Computed values

When Ti$_{2}$N(111) with a La(111) overlayer is calculated with r²SCAN+rVV10, the ideal work of separation (W$_{sep}$) is 2.15 J/m2, the W$_{ad}$ (capped at 2γ_metal) is 1.70 J/m2, the contact angle is 0 ° and the separation between the metal and substrate slabs is 2.54 Å. When face-centered cubic Au(111) on top of rhombohedral Sb(0001), lattice match 2 is calculated with r²SCAN+rVV10, the separation work is 1.06 J/m2, the smallest cross-interface atomic separation is 2.67 Å and the CPD is 1.08 eV. When Sr-terminated SrHfO$_{3}$(010) with a Cu(111) overlayer is calculated with r²SCAN+rVV10 (remark: this method failed a lab check: a work of adhesion's change between two substrates), the ideal work of separation (W$_{sep}$) is 1.13 J/m2, the W$_{ad}$ (capped at 2γ_metal) is 1.13 J/m2 and the contact angle is 113 °. We ran r²SCAN+rVV10 on Fd-3m TiW(110) [bcc (110)] on Pm-3m LaAlO3(110) (remark: this method failed a lab check: work of separation) and found that its separation work is 2.26 J/m2.